DFT results

Within r²SCAN, of the electrons alone, at long wavelengths, NbO(AsO$_{4}$) (P4/n) is found to have a refractive index n of 2.017 and a birefringence of 0.055. Within BLYP, rock-salt BaSe (Fm-3m) (remark: of the electrons alone, at long wavelengths) is found to have a refractive index n of 2.22 and a birefringence of 0.000. In the lab, it shows a refractive index of 2.23 (at 675 nm).